Computed values

formula, space group, system, functional, result
LiO₈W₂Yb, P2/c, -, B3LYP, calculated direct band gap 4.07 eV
F₂Mg₅O₈Si₂, P2₁/c, -, HSE06, calculated direct band gap 7.02 eV
Hf2Al4C5, R-3m, -, r2SCAN, Bader volume averaged over Hf sites 11.2 Å3; Bader volume averaged over Al sites 4.3 Å3; Bader volume averaged over C sites 18.1 Å3
B₂Ba₂CaO₆, C2/m, -, r2SCAN, average phonon frequency of the Ba atoms 102 cm-1; average phonon frequency of the Ca atoms 248 cm-1; average phonon frequency of the B atoms 884 cm-1; average phonon frequency of the O atoms 442 cm-1
CdCsLuTe₃, Cmcm, p-type conduction, r²SCAN + spin-orbit coupling, thermopower S with 1e+18 carriers/cm³ at 300 K 414 μV/K; thermopower S with 1e+19 carriers/cm³ at 300 K 225 μV/K; thermopower S with 1e+20 carriers/cm³ at 300 K 87 μV/K; thermopower S with 1e+21 carriers/cm³ at 300 K 21 μV/K
EuF₈O₂V₂, P-1, -, r²SCAN+rVV10, "plasma energy 0.46 eV; square root of the mean-square Fermi velocity 0.38 ×10⁵ m/s; ρ0 × λ 93.6 ×10⁻¹⁶ Ω m²; ωp,min 0.06 eV; largest intraband plasma frequency 0.61 eV; figure of merit ρλ along the optimal transport axis 54.3 ×10⁻¹⁶ Ω m²"
CdCs₂Se₈Sn₃, P2₁2₁2₁, "Co atom occupying a Sn lattice site (Co_Sn), site 4a at 0.23 0.43 0.98", HSE06, acceptor ionization energy (0/-) 0.60 eV; (0/-) level's depth below the conduction band minimum 1.42 eV; (-/2-) level relative to the valence band maximum 1.36 eV; (-/2-) level's depth below the conduction band minimum 0.65 eV
BiO₄Sc, P2/c, -, r2SCAN, shortest Bi–O bond length 2.05 Å; shortest Sc–O bond length 2.09 Å